HSE06 predicts that B20 MnGe (remark: other calculations of this phase find no net moment) has a magnetic moment of 2.72 μB/formula unit.
r2SCAN+U gives V₇O₁₂ in R3c, no. 161 a magnetic moment of 11.00 μB per formula unit.